Calculated properties

- 2H-niobium disulphide (#194), +3% uniaxial strain along [11-20]: rVV10 DOS within ~0.2 eV of E_F 0.984 states/eV per atom, E_strain 7.515 meV atom⁻¹, axial stress under uniaxial loading (tensile positive) 3.937 GPa
- tetragonal YSc2AlN (#123): r²SCAN N 2p electron count per atom (filled states) 4.2, occupied N 2p band center relative to the Fermi level -4.30 eV
- tetragonal TiFe2Pd9 (#123): r²SCAN saturation magnetization 0.61 T, P(E_F) -26 %
- orthorhombic Zr3Ti4As4 (#71): r2SCAN+D3(BJ)-ATM+SOC DOS within ~0.4 eV of E_F 0.597 states/eV per atom
- amorphous Cu30As10Te54Se6: r2SCAN+rVV10 (remark: a learned potential made the glass) density ρ 6.36 g cm⁻³
- film of NbAu2 on diamond(110): r²SCAN interfacial energy 3.85 J/m²
- P-6m2 MoP(10-11) on P21/c As2Se3(010): r2SCAN+rVV10 minimum interfacial distance 2.45 Å, interfacial dipole shift -0.70 eV
- LaFe2Al9 (I41/amd): r²SCAN Fermi-level DOS projected onto La 5d orbitals (per eV per La atom) 0.76, Fermi-level DOS projected onto La 4f orbitals (per eV per La atom) 0.13, Fermi-level DOS projected onto Fe 3d orbitals (per eV per Fe atom) 0.96, Fermi-level DOS projected onto Al 3p orbitals (per eV per Al atom) 0.23